r2SCAN+rVV10 gives a-Zr₀.₅₃Si₀.₄₇Ox (remark: a learned potential made the glass) a mass density ρm of 3.81 g/cm3.

r2SCAN predicts that KAu(IO3)4 (C2) has a Pugh's ratio B/G of 1.46, a longitudinal sound velocity vL of 2.78 km/s, a shear wave velocity of 1.66 km/s, an average sound velocity of 1.84 km/s, a Debye temperature TD of 216 K and a minimal lattice thermal conductivity (k_min) of 0.53 W/(m·K).

r2SCAN+rVV10 predicts that P63/mmc Co(10-10) on Pm-3m KMgF3(100) (remark: this method failed a lab check: work of separation) has an interfacial work of separation of 0.705 J/m2.

r2SCAN gives HfMgNiRh (F4̄3m) a perceptual lightness L* of 69, an a* of -4, a b* (CIELAB color) of 2 and a C*ab of 5.